Computed values

Calculations on LiAgIn2Se4 (I-4, no. 82) with MACE-MPA-0 (machine-learned potential) yield a cell volume V of 447.5 Å³ and a number of formula units Z of 2.

With r²SCAN+rVV10, we obtain for Cu2MnHfS4 (Pc, no. 7) a volume of the unit cell of 288.5 Å³ and a number of atoms in the cell of 16.

Calculations on PtTe2 (Pnma, no. 62) with r²SCAN+rVV10 yield a cell volume V (12 atoms) of 301.6 Å³.

With r²SCAN+SOC, we obtain for Ta2PtAl3 (P3m1, no. 156) a cell volume V (6 atoms) of 98.48 Å³.